Simulation summary

DFT-r2SCAN predicts that monoclinic Y4AsPS2 (No. 10) has a bare conduction-electron plasma energy Ep of 4.88 eV, an unscreened plasma energy (minimum over polarisation directions) of 4.82 eV, an energy of the lowest-lying plasmon of 1.80 eV, a photon-energy span of the clear window above the plasmon of 0.32 eV, a percentage of solar radiation absorbed by an opaque slab of 48 % and a light transmittance τv of a 10 nm layer of 80 %.
DFT-r2SCAN gives hexagonal Mg5Pd3Ag (No. 193) a bare conduction-electron plasma energy Ep of 6.48 eV, an unscreened plasma energy (minimum over polarisation directions) of 6.17 eV, an energy of the lowest-lying plasmon of 7.59 eV, a plasmonic quality factor −ε1/ε2 at 633 nm of 2.2, a percentage of solar radiation absorbed by an opaque slab of 19 % and a light transmittance τv of a 10 nm layer of 47 %.
DFT-r2SCAN predicts that NiRu2Ir3 (C2/m) has a bare conduction-electron plasma energy Ep of 6.11 eV, an unscreened plasma energy (minimum over polarisation directions) of 5.73 eV, a plasmonic quality factor −ε1/ε2 at 633 nm of 0.72, a percentage of solar radiation absorbed by an opaque slab of 21 %, a light transmittance τv of a 10 nm layer of 9 % and a spectral extent of optical hyperbolicity of 0.00 eV.
DFT-r2SCAN gives trigonal BaAu2Ga2Sn (No. 164) a bare conduction-electron plasma energy Ep of 5.38 eV, an unscreened plasma energy (minimum over polarisation directions) of 2.76 eV, an energy of the lowest-lying plasmon of 11.32 eV, a plasmonic quality factor −ε1/ε2 at 633 nm of 0.70 and a percentage of solar radiation absorbed by an opaque slab of 32 %.
DFT-r2SCAN gives YHfPd2 (P4/mmm) a bare conduction-electron plasma energy Ep of 5.13 eV, an unscreened plasma energy (minimum over polarisation directions) of 3.90 eV, an energy of the lowest-lying plasmon of 11.43 eV, a plasmonic quality factor −ε1/ε2 at 633 nm of 0.52, a percentage of solar radiation absorbed by an opaque slab of 41 % and a light transmittance τv of a 10 nm layer of 47 %.
DFT-r2SCAN predicts that Ta2VRu (P4/mmm) has a bare conduction-electron plasma energy Ep of 5.05 eV, an energy of the lowest-lying plasmon of 16.44 eV, a percentage of solar radiation absorbed by an opaque slab of 38 %, a light transmittance τv of a 10 nm layer of 13 %, a spectral extent of optical hyperbolicity of 0.00 eV and a mean imaginary part of the interband dielectric function from 800 to 2500 nm of 43.
DFT-r2SCAN predicts that tetragonal ScHfAl6 (No. 123) has a bare conduction-electron plasma energy Ep of 5.81 eV, an energy of the lowest-lying plasmon of 16.08 eV, a percentage of solar radiation absorbed by an opaque slab of 39 %, a light transmittance τv of a 10 nm layer of 17 %, a spectral extent of optical hyperbolicity of 0.00 eV and a mean imaginary part of the interband dielectric function from 800 to 2500 nm of 27.
DFT-r2SCAN predicts that orthorhombic Au3Sb (No. 59) has a bare conduction-electron plasma energy Ep of 6.12 eV, an unscreened plasma energy (minimum over polarisation directions) of 5.47 eV, an energy of the lowest-lying plasmon of 9.86 eV, a plasmonic quality factor −ε1/ε2 at 633 nm of 0.93, a percentage of solar radiation absorbed by an opaque slab of 24 % and a light transmittance τv of a 10 nm layer of 21 %.